First-principles data

Nb-Mo-Co compound Nb<sub>5</sub>MoCo<sub>4</sub> in P4/mmm by SevenNet-l3i5 (machine-learned potential) => cell volume 151.5 Å³, number of formula units Z 1, volume per atom 15.15 Å³
Al6As2PSb3 in Cm by CHGNet 0.3.0 (machine-learned potential) => cell volume V (Z = 2) 616.8 Å³
Zr<sub>2</sub>CN in Imma by PET-OMAD-S (machine-learned potential) => volume of the conventional unit cell 391.6 Å³, number of atoms in the cell 32
Cs<sub>3</sub>Ag<sub>3</sub>P<sub>2</sub> (cesium silver phosphide) in R-3m by r2SCAN+rVV10 => cell volume (hexagonal axes, 24 atoms) 737.3 Å³
LaNi<sub>2</sub>As<sub>2</sub> (lanthanum nickel arsenide) in Imm2 by r2SCAN meta-GGA => unit-cell volume 1440 Å³, number of atoms in the cell 80
Pb<sub>2</sub>Zn<sub>3</sub>STe<sub>4</sub> in R3m by DFT (PBEsol) => conventional cell volume (hexagonal axes, Z = 3) 945.1 Å³, volume per atom 31.50 Å³
La<sub>2</sub>YScTe<sub>4</sub> (lanthanum yttrium scandium telluride) in P2/m by r2SCAN+rVV10 => volume of the conventional unit cell (8 atoms) 242.2 Å³, volume per atom 30.27 Å³
Nb2IrAl3 in P63/mmc by r2SCAN meta-GGA => cell volume (Z = 2) 185.1 Å³
L12 PtPd<sub>3</sub> by DFT-LDA => cell volume V 56.91 Å³, number of formula units Z 1, volume per atom 14.23 Å³
Al2Ga3N3As2 in R3m by DFT-LDA => cell volume (hexagonal axes, 30 atoms) 446.6 Å³, volume per atom 14.89 Å³
In<sub>2</sub>PAs in R3m by DFT (PBE) => unit-cell volume (hexagonal axes) 336.1 Å³, number of atoms in the cell 12
CdO in Fm-3m by r2SCAN meta-GGA => unit cell volume 104.2 Å³, number of atoms in the cell 8, volume per atom 13.03 Å³
Au-In-Sn compound Au<sub>2</sub>InSn in R3m by PET-OMat-S (machine-learned potential) => cell volume (hexagonal axes, 12 atoms) 287.2 Å³
Pb<sub>2</sub>TiSnO<sub>6</sub> (lead titanium tin oxide) in I4mm by SevenNet-l3i5 (machine-learned potential) => unit-cell volume 269.3 Å³, number of formula units Z 2
GaAl2N3 in P63mc by DFT-LDA => volume of the unit cell 126.6 Å³, number of formula units Z 2, volume per atom 10.55 Å³
MgPtPdGe (magnesium platinum palladium germanide) in Pmmm by r2SCAN meta-GGA => unit cell volume (4 atoms) 60.89 Å³
Ta<sub>3</sub>Mo<sub>3</sub>N<sub>4</sub> (tantalum molybdenum nitride) in P4mm by PET-OMat-S (machine-learned potential) => cell volume V 117.6 Å³, number of atoms in the cell 10
TiMnTe<sub>8</sub> (titanium manganese telluride) in P422 by DFT-LDA => cell volume 279.4 Å³, number of atoms in the cell 10
Zr-Ta-W compound Zr<sub>2</sub>Ta<sub>3</sub>W in R-3m by r2SCAN meta-GGA => cell volume V (hexagonal axes) 355.7 Å³, number of formula units Z 3, volume per atom 19.76 Å³
SnSi3Ge4 in R3m by GFN1-xTB (tight binding) => volume of the unit cell (hexagonal axes) 581.3 Å³, number of formula units Z 3
Mn2HSBr in I4mm by r2SCAN+rVV10 => unit cell volume (10 atoms) 184.5 Å³
Sc-Mn-Rh compound ScMnRh<sub>2</sub> in P4/mmm by r2SCAN meta-GGA => volume of the unit cell (Z = 1) 61.16 Å³
KAg3Po2 in C2/m by r2SCAN+rVV10 => unit cell volume (24 atoms) 685.7 Å³, volume per atom 28.57 Å³
Pb<sub>2</sub>GaVO<sub>6</sub> (lead gallium vanadium oxide) in P4/mmm by DFT (PBEsol) => conventional cell volume 119.4 Å³, number of formula units Z 1
Sr<sub>2</sub>GeO<sub>4</sub> in I4/mmm by r2SCAN meta-GGA => conventional cell volume 181.6 Å³, number of formula units Z 2
Hf<sub>3</sub>ZrO<sub>8</sub> (hafnium zirconium oxide) in Amm2 by PET-OMat-S (machine-learned potential) => unit cell volume 271.8 Å³, number of formula units Z 2, volume per atom 11.32 Å³
CuSn2O3 in P21/c by r2SCAN+rVV10 => volume of the unit cell 1017 Å³, number of formula units Z 12
BaCdSn<sub>2</sub>Te<sub>4</sub> (barium cadmium tin telluride) in P2/m by mBEEF => unit cell volume (Z = 1) 275.2 Å³, volume per atom 34.39 Å³
Mo-Cu-Rh-Al compound Mo<sub>10</sub>CuRhAl<sub>4</sub> in I-42m by SevenNet-0 (machine-learned potential) => volume of the unit cell 486.8 Å³, number of formula units Z 2, volume per atom 15.21 Å³
MgGa<sub>2</sub>Se<sub>4</sub> (magnesium gallium selenide) in R-3m by r2SCAN+rVV10 => cell volume (hexagonal axes, 21 atoms) 504.3 Å³
Au by DFT (PBE) => unit cell volume (4 atoms) 72.58 Å³, volume per atom 18.14 Å³
W-Mo compound W<sub>3</sub>Mo in P4<sub>2</sub>/mmc by DFT (PBE) => unit-cell volume (8 atoms) 130.5 Å³